According to r²SCAN+rVV10, sodium yttrium bromide (Na₃YBr₆) (P2₁/c) has a cell volume (20 atoms) of 573.2 Å³.
According to PET-OMat-S (machine-learned potential), beryllium mercury telluride (BeHg₅Te₆) (P3m1) has a cell volume of 414.2 Å³ and a number of atoms in the cell of 12.
According to PET-MAD-S 1.6 (machine-learned potential), the K-Na-Ga compound KNa₃Ga₆ (I4mm) has a cell volume (20 atoms) of 483.8 Å³.
At the r2SCAN meta-GGA level, the Sr-Ni-Rh compound Sr₂NiRh (Amm2) shows a cell volume (8 atoms) of 212.3 Å³.
According to AM05, rubidium gold chloride (Rb₄AuCl₃) (Pm3̄m) has a cell volume (8 atoms) of 308.6 Å³.
At the r2SCAN meta-GGA level, K2Nb6P3S6 (P-62m) shows a cell volume of 333.4 Å³ and a number of atoms in the cell of 17.
According to AFQMC, davemaoite (CaSiO₃) (Pm3̄m) has a cell volume of 45.73 Å³ and a number of atoms in the cell of 5.
According to vdW-DF2, NbMoSe₃Te (P3m1) has a cell volume of 154.4 Å³ and a number of atoms in the cell of 6.